Sr₂RhIrAl₄ (Amm2) by r2SCAN meta-GGA → Sr 4d PDOS at EF (states/eV/Sr atom) 0.37, Rh 4d PDOS at EF (states/eV/Rh atom) 0.36, Ir 5d PDOS at EF (states/eV/Ir atom) 0.40, Al 3p PDOS at EF (states/eV/Al atom) 0.42
KYbW₂O₈ (C2/c) by r2SCAN+D4 → spin moment per Yb atom 0.96 Bohr magnetons
C₂H₅N₃OS (P2₁/c) by r2SCAN+rVV10 → u_rms(C) along a at 298 K 0.137 Å, square root of the b-axis mean-square displacement of C at 298 K 0.163 Å, u_rms,∥c(C, 298 K) 0.151 Å, u_rms(H) along a at 298 K 0.188 Å, square root of the b-axis mean-square displacement of H at 298 K 0.228 Å, u_rms,∥c(H, 298 K) 0.238 Å
VCrC (P21212) by r2SCAN meta-GGA → ρ 6.21 g cm⁻³, decomposition energy (negative if stable) 128 meV/atom, cohesive energy (E_coh) 5.53 eV atom⁻¹, N(EF) 0.59 per eV per atom
VGa (P4/mmm) by r2SCAN meta-GGA → volume scaling exponent of the magnetic moment 2.16
C20H22CuO4 (P-1) by r2SCAN+rVV10 → distance between the nearest hydrogen and carbon atoms 1.08 Å, distance between the nearest carbon and oxygen atoms 1.29 Å, shortest C–C distance 1.39 Å, distance between the nearest copper and oxygen atoms 1.90 Å
ScMn₆As₄ (P6̄m2) by r2SCAN meta-GGA → E_f -0.53 eV atom⁻¹
Ca2VO3 (Immm), +0.8% uniaxial strain along [010] by HLE16 → magnetization M 0.00 μB per atom